Calculated properties

## orthorhombic GaPtLa (Pnma), (1 0 1)-oriented surface, top layer LaPt, then La
r2SCAN meta-GGA results
vertical relaxation of surface platinum (negative towards the centre of the slab): -0.49 angstrom
vertical relaxation of surface lanthanum (negative towards the centre of the slab): -0.14 angstrom

## tetragonal BiNi₂Y₅ (I4/mcm), (1 0 1)-oriented surface, top layer half a plane of Y, then Y and Ni
r2SCAN meta-GGA results
vertical relaxation of surface yttrium (negative towards the centre of the slab): -0.17 angstrom

## tetragonal CaSr₄Te₅ (I4/mmm), (1 1 0)-oriented surface, top layer CaSr4Te5, then CaSr4Te5
r2SCAN+rVV10 results
vertical relaxation of surface strontium (negative towards the centre of the slab): -0.05 angstrom
vertical relaxation of surface calcium (negative towards the centre of the slab): -0.32 angstrom

## BaYAgSe3 (Cmcm), (011) surface, ending in Ag over Se
r2SCAN+rVV10 results
vertical relaxation of surface silver (negative towards the centre of the slab): -0.18 angstrom